SnSiGe2 (space group P3m1) by MACE-MPA-0 (machine-learned potential) → unit cell volume 303.1 Å³, number of atoms in the cell 12
Li₂PdBr₄ (space group P4/mmm, #123) by PET-OMAD-S (machine-learned potential) → unit cell volume 173.7 Å³, number of atoms in the cell 7
Mg₂CoZnCu₂ (space group C2/m, #12) by PET-OMat-S (machine-learned potential) → unit cell volume 173.2 Å³, number of atoms in the cell 12
K4CdSb2 (space group R-3m) by DFT (LDA) → unit cell volume (hexagonal axes) 866.6 Å³, number of atoms in the cell 21